| Compound | Space group | Case | Theory | Remark | Heat of formation [eV atom⁻¹] | measured |
|---|---|---|---|---|---|---|
| Tm2O2CN2 | P-3m1, #164 | - | DFT-r2SCAN | - | -2.48 | - |
| Ga8CoMn | Pm-3m, #221 | - | DFT-r2SCAN | - | -0.10 | - |
| Al3Hf2Sc4N3 | C2/c, #15 | - | DFT-r2SCAN | - | -1.23 | - |
| ThLi2As2 | P-3m1, #164 | - | DFT-r2SCAN | - | -1.21 | - |
| CdMn2Cl6 | P-31m | - | r2SCAN+U+rVV10 | - | -1.54 | - |
| Ir3NbTa2 | Imma, #74 | - | DFT-r2SCAN | - | -0.64 | - |
| NiPtFe6 | Fm-3m, #225 | - | MACE-MPA-0 (machine-learned potential) | - | 0.00 | - |
| AgLa2Si | Fm-3m, #225 | - | optB88-vdW | - | -0.47 | - |
| BiMnLi3Te | R-3m, #166 | - | r2SCAN+rVV10 | - | -0.69 | - |
| lanthanum disilicide | P6_3mc, #186 | - | SOGGA | - | -0.55 | LaSi2 (I41/amd): formation enthalpy -44.4 kcal/mol (298 K) |
| ScGe3As5 | P3m1, #156 | - | r2SCAN+rVV10 | - | -0.35 | - |
| Pd3Ba2 | R-3m, #166 | - | DFT-r2SCAN | - | -0.49 | - |
| Al2Lu3Y3O2 | Fmmm, #69 | - | DFT (LDA) | doubtful: it includes the strain energy of another functional's geometry | -1.54 | - |
| Al3CoRu2 | I4/mmm, #139 | - | SevenNet-0 (machine-learned potential) | - | -0.67 | - |
| Sn3GeO8 | C222, #21 | - | SevenNet-l3i5+D3(BJ) (machine-learned potential) | - | -1.63 | - |
| Ir4FeMn3 | Pmmm, #47 | - | DFT-r2SCAN | - | -0.37 | - |
| Cs3FeO4 | I4/mmm | - | TM | doubtful: it includes the strain energy of another functional's geometry | -1.24 | - |
| InRuNiZr | F-43m, #216 | - | DFT-r2SCAN | - | -0.40 | - |
| RaZnH4 | Pnma | - | DFT-r2SCAN | - | -0.41 | - |
| GdFe3Al2 | P6/mmm | - | DFT-r2SCAN | - | -0.23 | - |
| Al5CoMn4 | P4/mmm, #123 | - | DFT-r2SCAN | doubtful: it includes the strain energy of another functional's geometry | -0.35 | - |
| PbCl2-type BaBrCl | Pnma | - | r2SCAN+rVV10 | - | -2.75 | - |
| VMn | Pm-3m | no spin | DFT-r2SCAN | - | -0.14 | - |
| AlNi2Sc | P6_3/mmc, #194 | - | DFT-PBEsol | - | -0.60 | - |